Task: estimate the r2SCAN result for MgHfZn (P4/nmm).
Answer: V/N 19 A^3/atom

Q: What does r2SCAN+rVV10 give for C4H12ORe (#15)?
A: The ratio of bulk to shear moduli (K/G) is 1.46, the longitudinal sound velocity is 2.80 km/s, the transverse wave speed cT is 1.68 km/s, the average elastic wave velocity vm is 1.85 km/s, the Debye temperature (ΘD) is 270 K and the minimum lattice thermal conductivity κ_min is 0.82 W m⁻¹ K⁻¹.